Computed values

With HSE06, we obtain for MgAlO(BO3) (space group Ccc2) a κL along a at 300 K (HSE06, BTE) of 1.73 W m⁻¹ K⁻¹, a κ_lat along the b axis at 300 K from the phonon Boltzmann equation in HSE06 of 1.64 W m⁻¹ K⁻¹, a lattice thermal conductivity along the c axis at 300 K (BTE, HSE06) of 1.76 W m⁻¹ K⁻¹, a HSE06 BTE mean free path Λ50 at 50% thermal conductivity accumulation at 300 K of 2.0 nm, a κL,avg (300 K, isotopically pure, BTE, HSE06) of 1.73 W m⁻¹ K⁻¹ and a proportion of heat-carrying phonon scattering due to 4-phonon interactions at 300 K (Peierls-Boltzmann equation, HSE06 hybrid functional) of 21.7 %. With HSE06, we obtain for triclinic F2FeO8P2V (space group #2) (remark: without scattering by spins) a κL along a at 300 K (HSE06, BTE) of 5.41 W m⁻¹ K⁻¹, a κ_lat along the b axis at 300 K from the phonon Boltzmann equation in HSE06 of 3.85 W m⁻¹ K⁻¹, a lattice thermal conductivity along the c axis at 300 K (BTE, HSE06) of 4.98 W m⁻¹ K⁻¹, a κL,avg (300 K, isotopically pure, BTE, HSE06) of 4.35 W m⁻¹ K⁻¹ and a phonon thermal conductivity in the direction of highest conductivity at 300 K from HSE06 Boltzmann transport calculations of 6.59 W m⁻¹ K⁻¹.